First-principles data

2D heterostructure ZrNCl/BiI3 | HSE06 with r²SCAN's spin-orbit shift | calculated lower sheet's gap: 2.16 eV | calculated upper sheet's gap: 2.88 eV
Sn2Te3 in R-3m, rhombohedral | r²SCAN+rVV10 | nearest neighbours (Sn–Te): 2.96 Å
Mg2ZnAs2 in P3m1, trigonal, biaxially strained by -1.5% in the (0001) plane | r2SCAN | strain normal to the (0001) plane: 0.885 %
LiNbCoGa in F-43m, cubic | r2SCAN | electron density of states mass: 8.5 m_e | effective density of conduction states at 300 K: 6.2e+20 per cm³ | distance to the next conduction band: 0.03 eV | hole mass: 0.43 m_e | hole density of states mass: 1.5 m_e | effective density of valence states at 300 K: 4.5e+19 per cm³
BaZn2Si2O7 in Cmcm, orthorhombic, interstitial H (H_i) | r²SCAN with HSE06 band edges | transition level above valence band (+1/-1): 4.03 eV | transition level below conduction band (+1/-1): 1.24 eV
Fm-3m Cs2PbCl6(111) on R-3m Sb2Te3(0001) | r²SCAN+rVV10 with HSE06 band edges | valence offset (film less substrate): -2.35 eV | conduction offset (film less substrate): -0.139 eV
AgIn3As2Se2 (001) surface in P-4m2, tetragonal, outermost layer a half-occupied layer of Ag, subsurface Se | r²SCAN+rVV10 | outer atoms move out from slab middle (Ag): -1.32 Å
Mo0.25W0.75Te2 on PtS2 | HSE06 with r²SCAN's spin-orbit shift | calculated lower sheet's gap: 2.621 eV | calculated upper sheet's gap: 1.223 eV
Au4CuIn in P3m1, trigonal | SevenNet-0 (machine-learned potential) | shear modulus (Hill average): 8.34 GPa | Young's modulus (Hill average): 24.33 GPa | elastic constant C11: 101.8 GPa | elastic constant C12: 91.95 GPa | elastic constant C13: 95.95 GPa | elastic constant C33: 137.8 GPa
MgZn3O4 in Pmn21 | r2SCAN | bulk modulus: 143 GPa
L12 Fe3Pt in Pm-3m | r2SCAN | site moments (Fe): 3.11 μB | site moments (Pt): 0.38 μB [experiment: ordered moment = 2.7 μB (ordered fcc, for Fe), ordered moment = 0.5 μB (ordered fcc, for Pt)]
Ba6PdAg (0001) surface in P-31c, trigonal, outermost layer a half-occupied layer of Ag, subsurface 3 Ba | r2SCAN | work function: 2.67 eV
FeIn2PuO8 in Cmmm | r²SCAN+U | hole mass (along a): 0.74 m_e | hole mass (along c): 3.3 m_e | hole mass (along b): 14 m_e
Fddd Ag2SO4(001) on P4/nmm AgLaOS(001), fit 2 | r²SCAN+rVV10 with HSE06 band edges | valence offset (film less substrate): -1.14 eV | conduction offset (film less substrate): -0.370 eV
Mg2CdHg4S7 in R3m, rhombohedral, biaxially strained by +1% in the (0001) plane | PET-MAD-S 1.6+D3(BJ) (machine-learned potential) | lowest optical phonon at the zone centre (negative if imaginary): 15.83 cm⁻¹
AgCuGa2Se4 in I-4, tetragonal | PBEsol | volume: 22.9 Å³ per atom
sanbornite (BaSi2O5), neutral Si vacancy (VSi), μ_Si at the Si-rich limit | r2SCAN | change of net moment: 0.0 μB
Ba5Mg4Ga in P4/mmm | r2SCAN | unscreened plasma energy of free electrons: 3.16 eV | least unscreened plasma energy over polarisations: 2.27 eV | lowest plasmon: 8.54 eV | plasmonic quality −ε1/ε2 at 633 nm: 0.24 | sunlight absorbed by an opaque piece: 40 % | daylight through a 10 nm film: 36 %
Ta2AuAl in P4/mmm, tetragonal | PBEsol | elastic Debye temperature: 302.1 K
Y2Pt4MgGa in P-3m1, trigonal | M06-SX | calculated band gap: 0.00 eV
Hf2Fe7 in C2/m, monoclinic | r2SCAN | largest atomic moment: 2.71 μB | magnetisation: 1.48 T | size of the spin polarisation at Fermi level: 14 % | lead of parallel spins over the best other order: 79 meV per magnetic atom
PrAlO3 in R-3c, rhombohedral | PBEsol | static dielectric constant: 24.3 [experiment: static permittivity = 25 (approximate)]
Sr6Si2NF in Fm-3m, cubic | r²SCAN+rVV10 | mean electron effective mass: 0.11 electron masses
Co2NiSi in I-4m2 | r2SCAN | field gradient Vzz (Ni): 2.42 ×10²¹ V/m² | field gradient's asymmetry (Ni): 0.00 | quadrupole coupling size (Ni): 9.46 MHz | highest NQR line (Ni): 4.73 MHz | field gradient Vzz (Si): -0.10 ×10²¹ V/m² | field gradient's asymmetry (Si): 0.00
Rb3Ce3TiTe8 in R-3m, rhombohedral | r²SCAN+rVV10 | energy above hull: 79 meV/atom | cohesive energy: 4.12 eV/atom | density: 4.79 g/cm³ | formation energy with spin-orbit coupling: -1.412 eV/atom
hexagonal La2O3 in P-3m1, Ge on La's site next to interstitial O | HSE06 | binding energy (positive if they attract) (Fermi level at mid-gap): 1.18 eV | binding energy (positive if they attract) (between neutral defects): 1.84 eV
In4AsP3 in Amm2, orthorhombic, As vacancy (VAs) | r²SCAN+rVV10 with HSE06 band edges (remark: further charges may be stable) | zero phonon line (hole capture at charge -1): 0.68 eV | relaxation energy (hole capture at charge -1): 0.24 eV | mean phonon energy (hole capture at charge -1): 16 meV | lower bound on the Huang Rhys factor (hole capture at charge -1): 15.4 | classical barrier to nonradiative capture (hole capture at charge -1): 0.20 eV | emission peak if radiative (hole capture at charge -1): 0.44 eV
GdAuTe2 in P-421m, tetragonal | r²SCAN+rVV10 shifted to the HSE06 gap | calculated onset above band gap: 0.06 eV | onset of direct absorption at 10 per μm: 2.04 eV | direct absorption at 589 nm: 13 per μm | efficiency of an ideal solar cell 0.5 μm thick by direct absorption: 24.9 %
CsMn(CN)3 in Fm-3m, cubic | r2SCAN | net magnetic moment: 0.12 μB per atom
LiS in P-1, triclinic, lattice fixed to that of LiSe | r²SCANh | calculated band gap: 2.90 eV
Cu3AsS3 in C2/c, monoclinic | r2SCAN | formation energy: -0.23 eV per atom [experiment: Cu3AsS3 (phase not stated): formation enthalpy = -163.9 kJ/mol (298 K, EMF)]
monoclinic ZrO2 in P21/c, monoclinic, Na atom occupying a Zr lattice site (NaZr), under the most favorable growth conditions for the defect | r²SCAN with HSE06 band edges | formation energy with Fermi level at valence band top (charge -1): 5.92 eV | formation energy with Fermi level at valence band top (charge -3): 8.93 eV